PtNiRh2Ge2 (P-4m2, No. 115) / r2SCAN / unit cell volume 90.90 Å³ / number of atoms in the cell 6 / volume per atom 15.15 Å³
GaScN2 (P3m1, No. 156) / MACE-MPA-0 (machine-learned potential) / unit cell volume 52.36 Å³ / number of formula units Z 1
Pd5CoSi3 (Amm2, No. 38) / r2SCAN / unit cell volume 246.2 Å³ / number of formula units Z 2 / volume per atom 13.68 Å³
Cu4Zn (C2/m, No. 12) / r2SCAN / unit cell volume 118.6 Å³ / number of formula units Z 2
HgYCsSe3 (Cmcm, No. 63) / revPBE / unit cell volume 828.5 Å³ / number of atoms in the cell 24 / volume per atom 34.52 Å³
C49 HfSi2 (Cmcm, No. 63) / MACE-MPA-0 (machine-learned potential) / unit cell volume 193.5 Å³ / number of formula units Z 4
Zn3MgSe4 (Pm, No. 6) / BLYP+U+D4 / unit cell volume 190.9 Å³ / number of formula units Z 1
MgCa2O3 (Immm, No. 71) / LDA / unit cell volume (Z = 2) 141.9 Å³
Sc2HfSe4 (Cmmm) / PBEsol / unit cell volume 301.7 Å³ / number of formula units Z 2
Bi3Sb3SeS2Te6 (Cm, No. 8) / PBE+D3(BJ) / unit cell volume (Z = 2) 896.3 Å³
Al7GaO12 (R-3, No. 148) / r2SCAN / unit cell volume (hexagonal axes) 1037 Å³ / number of formula units Z 6 / volume per atom 8.640 Å³
beta-Si3N4 / PET-OMAD-S (machine-learned potential) / unit cell volume (Z = 2) 146.8 Å³
BeAl2O4 (Fd-3m) / r2SCAN / unit cell volume 454.7 Å³ / number of atoms in the cell 56
Pt3V2 (I4/mmm, No. 139) / AM05 / unit cell volume (10 atoms) 139.4 Å³
TiSr2SiO6 (C2, No. 5) / r2SCAN / unit cell volume (Z = 8) 1130 Å³
VWO4 (Pbcn, No. 60) / MACE-MPA-0 (machine-learned potential) (remark: not the ground state) / unit cell volume (Z = 4) 270.4 Å³ / volume per atom 11.27 Å³
RbCsGeBr4 (I4mm, No. 107) / LDA / unit cell volume (Z = 2) 483.8 Å³
Bi4In2CuAu (P3m1, No. 156) / PET-OMat-S (machine-learned potential) / unit cell volume (Z = 1) 228.1 Å³
RbCs2PF6 (Fm-3m, No. 225) / r2SCAN / unit cell volume 806.4 Å³ / number of formula units Z 4
andradite (Fe2Ca3Si3O12) / r2SCAN / unit cell volume 1757 Å³ / number of atoms in the cell 160
Al4CoCr3 (P4/mmm, No. 123) / PBEsol / unit cell volume (Z = 1) 103.6 Å³ / volume per atom 12.95 Å³
Al2TiGe (Cmcm, No. 63) / r2SCAN / unit cell volume 256.5 Å³ / number of formula units Z 4
SnCdF4 (R-3m, No. 166) / rev-vdW-DF2 / unit cell volume (hexagonal axes) 267.5 Å³ / number of formula units Z 3
LaSbAl2O6 (R3, No. 146) / PBE / unit cell volume (hexagonal axes) 337.3 Å³ / number of formula units Z 3